Calculated properties

strained cells' levels (r2SCAN, without spin-orbit coupling) predicts that CuGaTeS in Cc has a DP constant for holes of 2.1 eV.

r2SCAN meta-GGA predicts that the Ca-La-Y compound CaLa2Y6 in P-1, No. 2 has a mean Ca Bader volume of 18.3 Å³, a mean La Bader volume of 38.5 Å³ and a mean Y Bader volume of 36.8 Å³.

Boltzmann equation in r2SCAN gives Ga2GeO5 in P-1, No. 2 (temperature: 300) a Tr(κ_L)/3 (r2SCAN, T = 300 K) of 9.72 W/mK, a lattice thermal conductivity along the least conductive direction at 300 K (BTE, r2SCAN) of 8.14 W/mK, a max/min LTC anisotropy at 300 K (DFT-r2SCAN + BTE) of 1.41, a mean relative phonon linewidth at 300 K (BTE, r2SCAN) of 1.68 % and a wave-like tunneling fraction of the lattice thermal conductivity at 300 K from the Boltzmann transport equation with r2SCAN of 6.32 %.

r2SCAN+rVV10 with HSE06 band edges gives a film of GeAsSe(001) on Ca4P2O(001) a valence band offset of GeAsSe with respect to Ca4P2O of -1.17 eV and a conduction band offset of GeAsSe with respect to Ca4P2O of -0.933 eV.

HSE06 with spin–orbit coupling predicts that the ZnxCd1−xSe (x = 0.0625)/ZnTe heterojunction (substrate: MgSe0.6875Te0.3125(001)) has a conduction band offset of ZnTe with respect to Zn0.0625Cd0.9375Se of 1.35 eV, a valence band offset of Zn0.0625Cd0.9375Se with respect to ZnTe of -0.779 eV, a calculated band gap of Zn0.0625Cd0.9375Se of 1.41 eV and a calculated band gap of ZnTe of 1.98 eV.

r2SCAN meta-GGA gives the SiGe(100)–HfSn interface an interfacial energy of 0.09 J/m².

r2SCAN meta-GGA gives BaAgAuGe2 in I-4m2 a B_0 of 69 GPa.

r2SCAN meta-GGA gives SrBiO2(NO3) in Cm, No. 8 (remark: signs depend on the cell's orientation) a piezoelectric coefficient e31 of -0.01 C/m², a piezoelectric coefficient e32 of 0.11 C/m², a piezoelectric coefficient e33 of 0.19 C/m² and a piezoelectric coefficient e35 of 0.02 C/m².

r2SCAN meta-GGA predicts that NaLiAg2HfS4 in P-42m (-1% biaxial strain in the (001) plane) has a lattice parameter a of 5.986 Å, a cell length c of 6.147 Å, a calculated density of 4.164 g/cc, an average nearest-neighbor distance ⟨d_NN⟩ of 2.496 Å, a shortest Hf nearest-neighbour distance of 2.394 Å and a maximum first-shell Hf–neighbour separation r_max of 2.394 Å.

r2SCAN meta-GGA predicts that NbMo2 in Fmmm has a N(E) within ~0.2 eV of E_F of 0.497 states/eV per atom, an average electron speed at the Fermi level of 8.198 10⁵ m/s, a shear modulus (VRH average) of 99.65 GPa, a Young's modulus (Voigt–Reuss–Hill average) of 262.7 GPa, a Hill-averaged Poisson ratio of 0.318 and a v_L (polycrystal) of 6.221 km s⁻¹.

r2SCAN+rVV10 gives PrNdTe (praseodymium neodymium telluride) in I4/mmm, No. 139 a calculated density of 7.54 g/cc, a formation energy ΔE_cp relative to the most competing phases of -26 meV/atom and a total DOS at the Fermi energy of 0.77 per eV per atom.

r2SCAN+rVV10 gives NaTl2RuCl6 (sodium thallium ruthenium chloride) in Fm-3m, No. 225 an energy above the convex hull of 38 meV/atom, an atomization energy per atom of 3.28 eV atom⁻¹, a calculated density of 4.98 g/cc and a formation energy per atom including spin-orbit coupling of -1.206 eV atom⁻¹.

r2SCAN meta-GGA predicts that the Ba-Ir-Au compound Ba3IrAu in P2_1/m, No. 11 has a d_NN(Ir–Ir) of 2.44 Å, a shortest Ba–Ir distance of 3.11 Å and a shortest Ba–Au distance of 3.42 Å.

r2SCAN+rVV10 gives P4/nmm ZrSiS(001) on R3m InSe(0001) (remark: this method failed a lab check: work of separation) a separation work of 0.302 J/m².

r2SCAN meta-GGA gives the Hf-Zr compound Hf4Zr5 in I4/mmm, No. 139 an interband ε_2 at 0.5 eV of 29, an interband ε_2 at 0.75 eV of 28, an interband ε_2 at 1 eV of 33, an interband ε_2 at 1.25 eV of 28, an interband ε_2 at 1.5 eV of 24 and an interband ε_2 at 2 eV of 15.

the study of a defect (r2SCAN+rVV10, against HSE06's band edges) gives C on N's site in CuSi2N3 in Cmc21 an E_f(defect) at E_F = (E_V + E_C)/2 for the most favorable chemical potentials of 2.53 eV.

GW (G₀W₀@PBEsol) predicts that GaAl4Sb5 (gallium aluminum antimonide) in I-4, No. 82 has a calculated band gap of 1.47 eV. Experiment gives Al0.8Ga0.2Sb (alloy, F-43m) a band gap of 1.49 eV (300 K, cast ingot, p-type 8.6e17 to 2.8e18 cm-3, optical).

r2SCAN meta-GGA gives the neutral As vacancy (VAs) in KAs4O6Br in P6/mmm, No. 191 (36-atom cell) a mean outward relaxation of the nearest neighbours around the defect of 0.404 Å and a maximum displacement of a host atom from its unrelaxed position of 0.566 Å.

r2SCAN meta-GGA gives the (11-20) surface of Cs2SiH6 in P-3m1 (8.6 Å film) a surface energy per unit area of 0.36 J/m².

r2SCAN meta-GGA predicts that iron-niobium-boron amorphous alloy (59 at.% Fe, 14 at.% Nb and 27 at.% B) (remark: a learned potential made the glass) has a harmonic vibrational heat capacity per unit mass at 100 K of 0.214 J/g·K, a harmonic vibrational heat capacity per unit mass at 150 K of 0.306 J/g·K, a harmonic vibrational heat capacity per unit mass at 200 K of 0.364 J/g·K, a harmonic vibrational heat capacity per unit mass at 250 K of 0.402 J/g·K, a harmonic vibrational heat capacity per unit mass at 300 K of 0.427 J/g·K and a harmonic vibrational heat capacity per unit mass at 400 K of 0.457 J/g·K.

mBEEF predicts that Nb2Co7 in C2/m has a N(E) within ~0.2 eV of E_F of 0.991 states/eV per atom, a near-E_F spin polarization of -41.58 % and a maximum site-projected spin moment of 1.456 Bohr magnetons.

r2SCAN meta-GGA predicts that Ta3Co5B2 in P4/mbm has an average on-site force constant of Ta of 240 N/m, an average on-site force constant of Co of 195 N/m and an average on-site force constant of B of 168 N/m.

HSE06 with spin–orbit coupling gives Lu2CCl2 in R-3m an intrinsic Seebeck coefficient at 900 K of -610 uV/K.

a dielectric-dependent hybrid with spin–orbit coupling predicts that LaAlO3/Na0.5Ag0.5TaO3 on LaAlO3(001) has a valence band offset of LaAlO3 with respect to Na0.5Ag0.5TaO3 of -0.895 eV, a calculated band gap of LaAlO3 of 5.680 eV and a calculated band gap of Na0.5Ag0.5TaO3 of 3.121 eV.

r2SCAN+U gives LiNbO3-type FeScO3 in R3c, No. 161 (at 300 K) a frequency at 50% cumulative lattice thermal conductivity of 85 1/cm and a frequency at 90% cumulative lattice thermal conductivity of 237 1/cm.

r2SCAN meta-GGA gives BaAlF6 (barium aluminum fluoride) in R-3m, No. 166 a stiffness matrix element C11 of 98.6 GPa, a stiffness matrix element C12 of 55.2 GPa, a stiffness matrix element C13 of 29.9 GPa, a stiffness matrix element C33 of 126 GPa, a stiffness matrix element C44 of 19.4 GPa and a stiffness matrix element C14 of -4.8 GPa.

r2SCAN meta-GGA gives TaNbN2 (tantalum niobium nitride) in Cm, No. 8 a ΔH_f of -0.94 eV atom⁻¹.

r2SCAN meta-GGA predicts that the Ti-Fe-Pd compound TiFe2Pd6 in Fmmm, No. 69 has a Ti 3d partial density of states at the Fermi level per eV per Ti atom of 0.78, a Fe 3d partial density of states at the Fermi level per eV per Fe atom of 0.62 and a Pd 4d partial density of states at the Fermi level per eV per Pd atom of 0.20.

r2SCAN meta-GGA predicts that the Yb-Ni compound YbNi3 in R-3m, No. 166 has a density of states at the Fermi energy including spin-orbit interaction of 2.25 per eV per atom.

r2SCAN meta-GGA predicts that Zr2TeSe2 in C2/c, No. 15 has an interband ε_2 at 0.5 eV of 21, an interband ε_2 at 0.75 eV of 23, an interband ε_2 at 1 eV of 18, an interband ε_2 at 1.25 eV of 14, an interband ε_2 at 1.5 eV of 9.4 and an interband ε_2 at 2 eV of 6.4.

revTPSS predicts that Nb2CAs MAX phase in P6_3/mmc, No. 194 has an orientation-averaged shear modulus G of 129 GPa, an effective isotropic Young modulus Y of 323 GPa, a polycrystalline Poisson's ratio ν of 0.253, a C11 of 348 GPa, a C12 of 114 GPa and a C13 of 173 GPa.

r2SCAN meta-GGA gives YBi(AsO4)2 in I-4m2 an energy above the convex hull of 13 meV/atom, an atomization energy per atom of 4.92 eV atom⁻¹, a calculated density of 5.83 g/cc and a formation energy per atom including spin-orbit coupling of -1.963 eV atom⁻¹.